| compound | space group | functional | result |
|---|---|---|---|
| Ag2InScO4 | P-3m1, trigonal | DFT-PBEsol | unit-cell volume (Z = 1) 112.4 Å³ |
| carbon dioxide phase III | - | SCAN+rVV10 | unit-cell volume 154.8 Å³; number of atoms in the cell 12 |
| ZrTiWS7 | Pmma, orthorhombic | r2SCAN+rVV10 | unit-cell volume 479.6 Å³; number of atoms in the cell 20 |
| AuSb | Fm-3m, cubic | DFT (r2SCAN) | unit-cell volume (8 atoms) 185.1 Å³ |
| Ca2Cu2Sn3 | Cmcm | DFT (r2SCAN) | unit-cell volume 646.2 Å³; number of atoms in the cell 28 |
| A15 Ta3Si | Pm-3n | DFT (r2SCAN) | unit-cell volume (Z = 2) 132.5 Å³ |
| Mg2Ge2PSb3 | C2, monoclinic | DFT (r2SCAN) | unit-cell volume 459.9 Å³; number of atoms in the cell 16 |
| Mg3ScO4 | Pm-3m, cubic | DFT (r2SCAN) | unit-cell volume 80.72 Å³; number of formula units Z 1 |
| Zr3Pd2PtGa3 | P-6, hexagonal | DFT (r2SCAN) | unit-cell volume (Z = 2) 314.1 Å³; volume per atom 17.45 Å³ |
| HoFeO3 | Pnma | DFT (r2SCAN) | unit-cell volume (20 atoms) 221.6 Å³; volume per atom 11.08 Å³ |
| TaWTiC3 | R3, rhombohedral | DFT-PBEsol | unit-cell volume (hexagonal axes) 192.2 Å³; number of formula units Z 3 |
| Zr4SiN5 | R-3m | DFT-PBEsol | unit-cell volume (hexagonal axes, 30 atoms) 331.3 Å³ |
| matlockite-type CaFCl | - | DFT (r2SCAN) | unit-cell volume (Z = 2) 103.0 Å³ |
| LaMg2Si2 | P4/mmm, tetragonal | DFT (r2SCAN) | unit-cell volume (Z = 1) 108.2 Å³ |
| zirconium germanate | C2/m, monoclinic | MACE-MPA-0 (machine-learned potential) | unit-cell volume 323.1 Å³; number of formula units Z 4 |
| rock-salt calcium telluride | - | DFT-PBE | unit-cell volume 262.0 Å³; number of atoms in the cell 8 |
| Fe2CoPt | P-6m2, hexagonal | EAM (force field) | unit-cell volume 47.42 Å³; number of atoms in the cell 4 |
| Sb2Te5 | C2/m, monoclinic | PBEsol+D3 | unit-cell volume (14 atoms) 448.1 Å³ |
| orthorhombic SiSe2 | Ibam | rev-vdW-DF2 | unit-cell volume (12 atoms) 331.9 Å³ |
| Ca2PdGa3Al4 | P-4m2, tetragonal | hybrid DFT (HSE06) | unit-cell volume 196.8 Å³; number of atoms in the cell 10 |
| V2Pd | P4/nmm | DFT-PBEsol | unit-cell volume (Z = 2) 81.00 Å³ |
| CuAu-I ordered InGaAs2 | P-4m2 | DFT-PBEsol | unit-cell volume 101.6 Å³; number of atoms in the cell 4; volume per atom 25.40 Å³ |
| alpha-AuTi3 | Pm-3m | DFT-PBEsol | unit-cell volume 64.79 Å³; number of atoms in the cell 4 |
| ScAu2Sn | Fm-3m, cubic | DFT (r2SCAN) | unit-cell volume (Z = 4) 313.8 Å³ |
| Lu4Pt4AlGa | C2/m, monoclinic | r2SCAN+SOC | unit-cell volume 392.3 Å³; number of formula units Z 2 |
| MgAl2CGe | P3m1, trigonal | DFT-PBEsol | unit-cell volume 77.05 Å³; number of formula units Z 1; volume per atom 15.41 Å³ |
| calcite-type vanadium borate | R-3c, rhombohedral | r2SCAN+U+rVV10 | unit-cell volume (hexagonal axes) 267.9 Å³; number of atoms in the cell 30 |
| FeRhSi2 | P4/mmm, tetragonal | DFT-PBEsol | unit-cell volume 46.64 Å³; number of formula units Z 1 |
| 2H-WS2 | P63/mmc | rev-vdW-DF2 | unit-cell volume 107.9 Å³; number of atoms in the cell 6 |
| SbTaO4 | Pmn2_1, orthorhombic | SevenNet-l3i5 (machine-learned potential) | unit-cell volume 173.7 Å³; number of atoms in the cell 12 |
| Ni3FeV4Te8 | Pm, monoclinic | r2SCAN+rVV10 | unit-cell volume (Z = 1) 357.0 Å³ |
| cesium perrhenate | F-43m, cubic | PBE0 | unit-cell volume 619.4 Å³; number of atoms in the cell 24 |